Calculated properties

[r²SCAN] Ni₂CaGe (space group P6₃/mmc): mean Bader atomic volume of calcium = 14.5 Å^3, mean Bader atomic volume of nickel = 17.0 Å^3, mean Bader atomic volume of germanium = 21.2 Å^3
[r²SCAN] PtTi₃C (space group Imma): mean Bader atomic volume of titanium = 9.7 Å^3, mean Bader atomic volume of platinum = 28.7 Å^3, mean Bader atomic volume of carbon = 13.2 Å^3
[r²SCAN] ThRhAl (space group P-62m): mean Bader atomic volume of thorium = 22.3 Å^3, mean Bader atomic volume of rhodium = 26.7 Å^3, mean Bader atomic volume of aluminum = 12.6 Å^3
[r²SCAN] PdCu3Au2 (space group Cmmm): mean Bader atomic volume of palladium = 15.8 Å^3, mean Bader atomic volume of copper = 11.0 Å^3, mean Bader atomic volume of gold = 17.8 Å^3
[r²SCAN] Sn₂Pt₉Ge (space group P4/mmm): mean Bader atomic volume of platinum = 16.9 Å^3, mean Bader atomic volume of tin = 13.5 Å^3, mean Bader atomic volume of germanium = 12.1 Å^3
[r²SCAN] Zr₉S₂ (space group I4₁/amd): mean Bader atomic volume of zirconium = 21.1 Å^3, mean Bader atomic volume of sulfur = 20.6 Å^3
[r²SCAN] B33 PtHf (space group Cmcm): mean Bader atomic volume of hafnium = 13.1 Å^3, mean Bader atomic volume of platinum = 24.2 Å^3
[r2SCAN+rVV10] AlCuBa (space group P4/nmm): mean Bader atomic volume of barium = 40.4 Å^3, mean Bader atomic volume of copper = 33.6 Å^3, mean Bader atomic volume of aluminum = 12.1 Å^3
[r²SCAN] CoNiRa₂S₄ (space group P4mm): mean Bader atomic volume of radium = 29.5 Å^3, mean Bader atomic volume of nickel = 11.6 Å^3, mean Bader atomic volume of cobalt = 11.7 Å^3, mean Bader atomic volume of sulfur = 27.6 Å^3
[r2SCAN+U] PtCuCaO₄ (space group Imma): mean Bader atomic volume of calcium = 13.4 Å^3, mean Bader atomic volume of copper = 10.4 Å^3, mean Bader atomic volume of platinum = 12.9 Å^3, mean Bader atomic volume of oxygen = 13.0 Å^3
[r²SCAN] HgKF₄ (space group I4/mcm): mean Bader atomic volume of potassium = 18.5 Å^3, mean Bader atomic volume of mercury = 17.2 Å^3, mean Bader atomic volume of fluorine = 15.7 Å^3
[r²SCAN] Sn₅Pd₃Ba₂ (space group Ibam): mean Bader atomic volume of barium = 26.6 Å^3, mean Bader atomic volume of palladium = 24.1 Å^3, mean Bader atomic volume of tin = 26.0 Å^3
[r²SCAN] chalcopyrite copper indium diselenide: mean Bader atomic volume of copper = 15.6 Å^3, mean Bader atomic volume of indium = 21.3 Å^3, mean Bader atomic volume of selenium = 30.7 Å^3
[r²SCAN] BiIn₁₄Mg (space group Amm2): mean Bader atomic volume of magnesium = 9.3 Å^3, mean Bader atomic volume of indium = 27.1 Å^3, mean Bader atomic volume of bismuth = 35.5 Å^3
[r2SCAN+rVV10] Hf₃TeBr₇ (space group Cm): mean Bader atomic volume of hafnium = 14.7 Å^3, mean Bader atomic volume of tellurium = 39.8 Å^3, mean Bader atomic volume of bromine = 34.6 Å^3
[r²SCAN] AlZrSc₂N (space group P4/mmm): mean Bader atomic volume of scandium = 11.7 Å^3, mean Bader atomic volume of zirconium = 17.4 Å^3, mean Bader atomic volume of aluminum = 31.7 Å^3, mean Bader atomic volume of nitrogen = 13.5 Å^3
[r²SCAN] PtLa₃Si₃ (space group C2/m): mean Bader atomic volume of lanthanum = 23.9 Å^3, mean Bader atomic volume of platinum = 27.1 Å^3, mean Bader atomic volume of silicon = 23.9 Å^3
[r²SCAN] Na3Ca2NbO6 (space group Fddd): mean Bader atomic volume of sodium = 8.2 Å^3, mean Bader atomic volume of calcium = 11.4 Å^3, mean Bader atomic volume of niobium = 9.1 Å^3, mean Bader atomic volume of oxygen = 15.9 Å^3
[r²SCAN] full-Heusler AlTaFe₂ (space group Fm-3m): mean Bader atomic volume of iron = 15.7 Å^3, mean Bader atomic volume of tantalum = 13.4 Å^3, mean Bader atomic volume of aluminum = 5.6 Å^3
[r²SCAN] SnZn₂La₂ (space group P4/mbm): mean Bader atomic volume of lanthanum = 25.2 Å^3, mean Bader atomic volume of zinc = 21.7 Å^3, mean Bader atomic volume of tin = 34.3 Å^3
[r²SCAN] Sn₄Al₂Ba₃ (space group C2/m): mean Bader atomic volume of barium = 29.9 Å^3, mean Bader atomic volume of aluminum = 16.9 Å^3, mean Bader atomic volume of tin = 42.3 Å^3
[r²SCAN] Ti3RhAl2C (space group Fd-3m): mean Bader atomic volume of titanium = 10.5 Å^3, mean Bader atomic volume of rhodium = 29.7 Å^3, mean Bader atomic volume of aluminum = 10.5 Å^3, mean Bader atomic volume of carbon = 14.3 Å^3
[r²SCAN] Er₂Te₄SO₁₄ (space group P-1): mean Bader atomic volume of erbium = 12.4 Å^3, mean Bader atomic volume of tellurium = 18.2 Å^3, mean Bader atomic volume of sulfur = 3.5 Å^3, mean Bader atomic volume of oxygen = 14.1 Å^3
[r2SCAN+rVV10] InPdBa₆ (space group C2/m): mean Bader atomic volume of barium = 51.8 Å^3, mean Bader atomic volume of palladium = 44.5 Å^3, mean Bader atomic volume of indium = 72.5 Å^3
[r2SCAN+U] Mn3SiO4F2 (space group Pnma): mean Bader atomic volume of manganese = 10.3 Å^3, mean Bader atomic volume of silicon = 2.9 Å^3, mean Bader atomic volume of oxygen = 14.7 Å^3, mean Bader atomic volume of fluorine = 14.2 Å^3
[r²SCAN] ScBa₂O₃Cl (space group P4/nmm): mean Bader atomic volume of barium = 23.8 Å^3, mean Bader atomic volume of scandium = 8.8 Å^3, mean Bader atomic volume of oxygen = 15.2 Å^3, mean Bader atomic volume of chlorine = 29.4 Å^3
[r²SCAN] InCo₄Mg (space group F-43m): mean Bader atomic volume of magnesium = 5.5 Å^3, mean Bader atomic volume of cobalt = 14.5 Å^3, mean Bader atomic volume of indium = 18.6 Å^3
[r2SCAN+rVV10] Pb2UCl8 (space group C2/m): mean Bader atomic volume of lead = 23.8 Å^3, mean Bader atomic volume of uranium = 19.1 Å^3, mean Bader atomic volume of chlorine = 32.0 Å^3
[r2SCAN+U+rVV10] tungsten(III) chloride (space group P1): mean Bader atomic volume of tungsten = 14.1 Å^3, mean Bader atomic volume of chlorine = 26.3 Å^3
[r²SCAN] ZnAgMn (space group P4/nmm): mean Bader atomic volume of manganese = 13.9 Å^3, mean Bader atomic volume of silver = 17.4 Å^3, mean Bader atomic volume of zinc = 14.5 Å^3
[r²SCAN] Tb₅Si₃B (space group P6₃/mcm): mean Bader atomic volume of terbium = 18.2 Å^3, mean Bader atomic volume of silicon = 31.4 Å^3, mean Bader atomic volume of boron = 18.5 Å^3
[r²SCAN] CuScP₂ (space group Fmm2): mean Bader atomic volume of scandium = 10.4 Å^3, mean Bader atomic volume of copper = 11.3 Å^3, mean Bader atomic volume of phosphorus = 19.4 Å^3